Calculated properties

Formula  Symmetry  Case  Method  Remark  Result
Eu(SH)I  P6_3mc  -  r²SCAN+rVV10  -  average volume per atom 28.0 Å3/atom
TiGe2O6  P4_2/mnm  temperature: 300, grain: 20  HSE06 hybrid DFT  -  highest principal lattice thermal conductivity at room temperature from the Peierls–Boltzmann equation with the HSE06 hybrid functional 21.30 W/(m K); mean lattice contribution to the thermal conductivity at room temperature with all elements monoisotopic (Boltzmann equation, HSE06) 18.34 W/(m K); HSE06-BTE ratio of four-phonon to total scattering for heat-conducting modes at room temperature 4.3 %; phonon mean-free-path at a normalised accumulated thermal conductivity of 0.5 at room temperature (Peierls–Boltzmann equation, HSE06) 48.7 nm; lattice thermal conductivity along the a axis at room temperature from the Boltzmann transport equation with HSE06 16.20 W/(m K); lattice thermal conductivity along the b axis at room temperature from the Boltzmann transport equation with HSE06 16.20 W/(m K)
ScCoZn  Imma  -  SevenNet-0 (machine-learned potential)  -  E_form -0.34 eV/atom
monazite lanthanum chromate(V)  -  -  r²SCAN+U  -  depth of the opposite-spin VBM below the overall VBM 2.10 eV; onset of opposite-spin states above the bottom of the conduction band 0.90 eV
Ag2GaAlO4  P-3m1  holes  r²SCAN + SOC  -  maximum S²σ/τ at room temperature 48 ×10¹⁰ W/(m K² s); maximum S²σ/τ at 600 K 80 ×10¹⁰ W/(m K² s); maximum S²σ/τ at 900 K 100 ×10¹⁰ W/(m K² s)
TmCr4Al8  I4/mmm  -  r2SCAN meta-GGA  -  net magnetic moment excluding 4f moments 0.00 μB per formula unit
nitratine (nitrate of soda)  R-3c  -  HSE06 hybrid DFT  -  calculated band gap E_g 5.17 eV
ZnSc2S4  Fd-3m  electrons  HSE06 + SOC  -  thermoelectric power (TEP) at room temperature with doping of 1e+18 per cubic centimetre -344 μV/K; thermoelectric power (TEP) at room temperature with doping of 1e+19 per cubic centimetre -160 μV/K; thermoelectric power (TEP) at room temperature with doping of 1e+20 per cubic centimetre -46 μV/K
Sc3Co2NiSn3  P-62m  -  r2SCAN meta-GGA  -  modulus of the Co atomic spin moment with SO coupling 1.17 Bohr magnetons
LiCdSb  P6_3mc  -  PET-OMat-S (machine-learned potential)  -  lowest q = 0 optical phonon frequency ν_opt (minus sign if imaginary) 37.00 cm^-1
Rb2MnPu2Se6  C2/m  -  r²SCAN+rVV10  -  E above hull 65 meV per atom; cohesive energy 4.07 eV/atom; calculated density 5.71 g/cm³
BiMnTeO6  P2_1/c  -  r²SCAN+U  -  average volume per atom 13.1 Å3/atom
MgRhIrSn  F-43m  -  r2SCAN meta-GGA  -  number of electrons in occupied 4d states per Rh atom 8.6; centroid of the occupied Rh 4d PDOS (E_F = 0) -2.94 eV; number of electrons in occupied 5d states per Ir atom 8.4; centroid of the occupied Ir 5d PDOS (E_F = 0) -3.14 eV; number of electrons in occupied 5s states per Sn atom 1.3; centroid of the occupied Sn 5s PDOS (E_F = 0) -9.22 eV
SrAg7Zn5  Imm2  -  r2SCAN meta-GGA  -  absorption cross section per particle volume (C_abs/V) for a small sphere immersed in water, 400 to 700 nm 18 μm²/μm³; absorption cross section per particle volume (C_abs/V) for a small sphere immersed in water, 700 to 1350 nm 2.3 μm²/μm³
Hf7B6CN2  Cmmm  -  r2SCAN meta-GGA  -  Hf-5d N(E_F) per eV per Hf atom 0.44; B-2p N(E_F) per eV per B atom 0.078; C-2p N(E_F) per eV per C atom 0.15; N-2p N(E_F) per eV per N atom 0.11
AuSO4 (gold(II) sulfate)  Pbca  -  r²SCAN and r²SCAN+rVV10  -  wavenumber of the highest-lying longitudinal polar phonon 1330 cm^-1
Rb4PaO5  I4  -  r2SCAN meta-GGA  -  T_C 26 K; magnetic transition temperature (MFA) 168 K; Weiss temperature θ_W 167 K; spin-wave bandwidth 682 meV
2H-tungsten(IV) selenide  -  selenium-site phosphorus (P_Se), at the chemical potential limit most favorable to the defect  r²SCAN+rVV10 with HSE06 band edges  -  charge-state 0 formation energy (E_F at the VB maximum) 1.20 eV; charge-state -1 formation energy (E_F at the VB maximum) 1.29 eV
MnGaAl  Amm2  -  r2SCAN meta-GGA  -  stiffness matrix element C44 68.1 GPa; stiffness matrix element C55 25.4 GPa; stiffness matrix element C66 65.5 GPa
P6/mmm TaB2(10-11) on F-43m ScNiSb(110)  -  -  r²SCAN+rVV10  -  minimum atom–atom distance between film and substrate 2.08 angstrom; dipole potential step across the interface 0.67 eV
In2Ga2Se5Te  Cm  sheet, thickness of 2 layers  HSE06+D3(BJ)  -  calculated band gap E_g 0.30 eV
Th2Ge3Sb  Amm2  -  r2SCAN meta-GGA  -  E_form -0.74 eV/atom
Ca5Ga3  I4/mcm  -  r2SCAN meta-GGA  without LO-TO splitting  highest optical phonon frequency at Γ 223 cm^-1
Zn4B6O12S  I-43m  -  r2SCAN meta-GGA  -  ε_s 7.4